Computed values

Q: What does HSE06 give for trigonal Rb2TeO3 (P321) (+1.5% biaxial strain in the (0001) plane)?
A: The calculated minimum vertical band gap is 4.977 eV, the elastic strain energy is 1.702 meV atom⁻¹ and the average in-plane stress (σxx + σyy)/2 (tensile > 0) is 0.749 GPa.

Task: estimate the r2SCAN result for monoclinic Ca2MgSbO6 (P21/c).
Answer: ωp 0.64 eV, RMS Fermi velocity 0.72 ×10⁵ m/s, bulk resistivity × electron mean free path 94.7 ×10⁻¹⁶ Ω m², ħω_p,min 0.59 eV, ħω_p (max) 0.73 eV and ρλ product along the best axis 83.7 ×10⁻¹⁶ Ω m²

Task: estimate the r²SCAN+rVV10 result for hexagonal RbY2InS4 (rubidium yttrium indium sulfide) (P-6m2).
Answer: shortest Y–S bond length 2.75 angstrom, shortest In–S bond length 3.20 angstrom and shortest Rb–S bond length 3.28 angstrom

Task: estimate the PBEsol result for orthorhombic Pb5STe4 (Immm) (remark: doubtful).
Answer: CBM effective mass 0.14 m_0

Task: estimate the r2SCAN result for CuGa2 (Fm-3m).
Answer: copper 3d density of states at the Fermi energy per eV per copper atom 0.089, gallium 4s density of states at the Fermi energy per eV per gallium atom 0.082 and gallium 4p density of states at the Fermi energy per eV per gallium atom 0.28

Q: What does r2SCAN give for tetragonal Sr2Pd3CuGa4 intermetallic (P-4m2)?
A: The optical reflectivity R at 450 nm is 63 %, the optical reflectivity R at 550 nm is 70 %, the optical reflectivity R at 633 nm is 74 % and the optical reflectivity R at 650 nm is 74 %.

Task: estimate the r²SCAN+rVV10 result for rhombohedral K3Er3ZrSe8 (potassium erbium zirconium selenide) (R-3m) (remark: 4f levels left out).
Answer: E_hull 6 meV atom⁻¹ and crystallographic density Dx 5.12 g/cm3

Task: estimate the HSE06 result for the point defect As_Si in Si-N-O glass (40 at.% N and 20 at.% O, balance Si) (mean over sites) (remark: this method missed its lab check in oxides; a learned potential made the glass; only 2 of 6 sites gave a value).
Answer: unrelaxed charge transition level from E_VBM, -1 → 0 in the -1 geometry 0.86 eV and energy separation from the vertical -1 → 0 level up to the conduction band edge 3.84 eV

Task: estimate the HSE06 result for orthorhombic Mn2TaO5 (manganese tantalum oxide) (Cmcm).
Answer: calculated bandgap Eg for a single spin orientation 5.80 eV

Q: What does r²SCAN+rVV10 give for orthorhombic RbAgThS3 (rubidium silver thorium sulfide) (Cmcm)?
A: The 44 component of the elastic stiffness tensor in Voigt notation is 11.7 GPa, the 55 component of the elastic stiffness tensor in Voigt notation is 27.2 GPa and the 66 component of the elastic stiffness tensor in Voigt notation is 18.5 GPa.

Q: What does r2SCAN give for monoclinic Ge5Si3 (Pm) (+3.6% biaxial strain in the (001) plane)?
A: The lowest zone-center optical phonon frequency (negative if imaginary) is 72.35 cm-1.

Q: What does the study of a defect in DD-RSH-CAM (with r²SCAN+rVV10's lattice and size correction) give for the point defect Zn_i in alpha-As2Se3?
A: The DD-RSH-CAM donor transition level below the conduction band minimum is 0.83 eV and the DD-RSH-CAM energy separation between the deepest defect level and the nearer of the VBM and CBM is 0.83 eV.

Task: estimate the SCAN0 result for monoclinic MgSn2I6 (magnesium tin iodide) (C2/m).
Answer: calculated minimum vertical band gap 3.689 eV

Q: What does r2SCAN give for FeB2 (Pnma) (at 300 K)?
A: The a-axis phonon thermal conductivity κph is 51 W/mK, the κ_lat (b axis) is 57 W/mK and the LTC along the c-axis is 52 W/mK.

Task: estimate the r²SCAN+rVV10 result for P-62m TaN(10-11) on P-43m Cu3TaSe4(110).
Answer: shortest nearest-neighbor distance across the interface 1.87 angstrom and interface dipole potential -0.19 eV

Task: estimate the r2SCAN result for the point defect Cl_i in O-W glass (25 at.% W, balance O) (mean over sites) (remark: the same calculation in HSE06 failed its lab check; a learned potential made the glass).
Answer: (1+/0) thermodynamic transition level above the valence band edge 1.71 eV, (0/1-) thermodynamic transition level above the valence band edge 0.62 eV and (1+/1-) thermodynamic transition level above the valence band edge 1.17 eV